Simulation summary

Compound & Space group & Functional & Result \\
\hline
C$_{8}$H$_{12}$N$_{2}$NiO$_{4}$S$_{2}$ & P2$_{1}$ & r2SCAN+rVV10 & elastic constant (C44) 9.5 GPa; elastic constant (C55) 7.9 GPa; elastic constant (C66) 7.0 GPa; elastic constant (C15) 4.7 GPa; elastic constant (C25) 3.6 GPa; elastic constant (C35) -1.0 GPa \\
YLa$_{2}$CaS$_{4}$ & P2/m & r²SCAN & elastic constant (C46) 24.9 GPa \\
C$_{16}$H$_{18}$N$_{4}$Na$_{2}$O$_{12}$V$_{2}$ & P-1 & r2SCAN+rVV10 & elastic constant (C45) 4.1 GPa; elastic constant (C46) -1.7 GPa; elastic constant (C56) 1.7 GPa \\
V$_{2}$Ni$_{2}$O$_{7}$ & P2$_{1}$/c & r2SCAN+U & elastic constant (C44) 66.5 GPa; elastic constant (C55) 51.9 GPa; elastic constant (C66) 58.6 GPa; elastic constant (C15) 12.5 GPa; elastic constant (C25) 8.2 GPa; elastic constant (C35) 13.1 GPa \\
PtRhSe₄ & #10 & r2SCAN+rVV10 & elastic constant (C46) 8.8 GPa \\
BaIr4In2Ge4 & I-42m & r²SCAN & elastic constant (C11) 250 GPa; elastic constant (C12) 63.2 GPa; elastic constant (C13) 100 GPa; elastic constant (C33) 245 GPa; elastic constant (C44) 97.0 GPa; elastic constant (C66) 70.8 GPa \\
Be$_{2}$K$_{2}$Si$_{6}$O$_{15}$ & Cmc2$_{1}$ & r²SCAN & elastic constant (C11) 134 GPa; elastic constant (C12) 28.3 GPa; elastic constant (C13) 65.3 GPa; elastic constant (C22) 126 GPa; elastic constant (C23) 82.1 GPa; elastic constant (C33) 172 GPa \\
ZnCuMg$_{2}$ & Cmcm & r²SCAN & elastic constant (C11) 127 GPa; elastic constant (C12) 37.3 GPa; elastic constant (C13) 29.3 GPa; elastic constant (C22) 140 GPa; elastic constant (C23) 28.5 GPa; elastic constant (C33) 153 GPa \\
GaAu$_{2}$Mg$_{7}$ & P3m1 & r²SCAN & elastic constant (C11) 92.2 GPa; elastic constant (C12) 50.5 GPa; elastic constant (C13) 30.5 GPa; elastic constant (C33) 103 GPa; elastic constant (C44) 23.0 GPa; elastic constant (C14) -6.2 GPa \\
GaNi$_{4}$Ca$_{4}$ & C2/m & r²SCAN & elastic constant (C44) 30.9 GPa; elastic constant (C55) 29.8 GPa; elastic constant (C66) 31.8 GPa; elastic constant (C15) 0.3 GPa; elastic constant (C25) -4.3 GPa; elastic constant (C35) -5.0 GPa \\
WCrO$_{4}$ & Cmmm & r2SCAN+U & elastic constant (C44) 117 GPa; elastic constant (C55) 152 GPa; elastic constant (C66) 52.6 GPa \\
MnZrAs$_{2}$O$_{8}$ & I-4m2 & r2SCAN+U & elastic constant (C11) 260 GPa; elastic constant (C12) 63.6 GPa; elastic constant (C13) 117 GPa; elastic constant (C33) 367 GPa; elastic constant (C44) 71.7 GPa; elastic constant (C66) 31.6 GPa \\